DFT results

When Ga3 Ge1 Rh2 Sc3 in P-62m is calculated with DFT (r2SCAN), the number of electrons in occupied 3d states per Sc atom is 1.8, the barycentre of the filled part of the Sc 3d band referenced to the Fermi energy is -2.27 eV, the number of electrons in occupied 4d states per Rh atom is 8.4, the barycentre of the filled part of the Rh 4d band referenced to the Fermi energy is -2.61 eV, the number of electrons in occupied 4s states per Ga atom is 1.2 and the barycentre of the filled part of the Ga 4s band referenced to the Fermi energy is -6.50 eV.
When Ba2Ga2Sn in C2/m is calculated with DFT (r2SCAN), the EFG tensor eigenvalue V_zz for Sn is -12.7 ×10²¹ V/m².
We ran DFT-LDA on In1 N6 Sc1 W2 in Pm (-3% biaxial strain in the (100) plane) and found that its energy relative to the unstrained structure is 16.97 meV/atom and its average of the two in-plane principal stresses (tension taken as positive) is -6.335 GPa.
When dilute O incorporated on the B sublattice (OB) in B1 Si2 Ti6 in P-62m is calculated with DFT (r2SCAN) (remark: with a chemical potential of -1.97 eV for the replaced atom), the ΔH_sol (elemental solute reference) is -4.67 eV.
When a vacancy on the K sublattice (VK) in Au3 K3 Sb2 in R-3m (site 6c at 0 0 0.42) is calculated with r2SCAN+rVV10 with HSE06 band edges, the (0/-) acceptor level above the valence band is 0.02 eV and the (0/-) acceptor level below the conduction band is 1.37 eV.
We ran HSE06+D3 on CdI2-type nickel dioxide (+3% shear strain between [11-20] and [0001]) and found that its nearest-neighbor distance averaged over all atoms is 1.846 Å, its shortest O–X distance (X in the first shell) is 1.846 Å and its d_max from O to its first coordination shell is 1.847 Å.
When Nb3 Se6 Y1 in P63/mcm is calculated with DFT (r2SCAN), the E_hull is 0.0 meV/atom, the E_coh per atom is 5.19 eV per atom and the mass density is 6.10 g/cm³.
When Sm on Mg's site in MgP2O6 in C2/c (site 4e at 0 0.55 0.25, in the growth that favours it most) is calculated with r2SCAN with HSE06 band edges (remark: further charges may be stable), the defect formation energy at mid-gap is 1.44 eV.